With r2SCAN meta-GGA, we obtain for the Mn-Ru-Pt compound Mn6RuPt (P4/mmm) a bulk modulus of 127 GPa.
As measured, MnSiO3 (P21/c) has a bulk modulus of 102 GPa (clinopyroxene P21/c). Calculations on MnSiO3 (P21/c) with r2SCAN+U yield a bulk modulus of 83 GPa.
Calculations on Y2RuPd (P4/mmm) with r2SCAN meta-GGA yield a bulk modulus of 107 GPa.
Calculations on the Fe-Au-Al compound Fe2AuAl3 (P4/mmm) with r2SCAN meta-GGA yield a bulk modulus of 128 GPa.
Calculations on Sc4PtGa12 (Im-3m) with r2SCAN meta-GGA yield a bulk modulus of 97 GPa.
With r2SCAN meta-GGA, we obtain for Mg5Ti2Nb2C3O6 (P-3m1) a bulk modulus of 203 GPa.
With MACE-MPA-0 (machine-learned potential), we obtain for ordered Cd0.25Hg0.5Zn0.25Te (R3m) a bulk modulus of 36 GPa.
When CdTe (zincblende, F-43m) is measured, the bulk modulus is 42.4 GPa. With r2SCAN meta-GGA, we obtain for the cadmium telluride CdTe (P6422) a bulk modulus of 46 GPa.
With DFT (PBEsol), we obtain for ordered Ga0.2Al0.8As0.8Sb0.2 (Imm2) a bulk modulus of 67 GPa.
With r2SCAN meta-GGA, we obtain for the rubidium potassium gold oxide RbK2AuO2 (Pnnm) a bulk modulus of 26 GPa.
Calculations on the Ba-Zn-Al compound Ba3Zn9Al2 (Immm) with r2SCAN meta-GGA yield a bulk modulus of 39 GPa.
With r2SCAN meta-GGA, we obtain for perovskite CsCaH3 (Pm-3m) a bulk modulus of 25 GPa.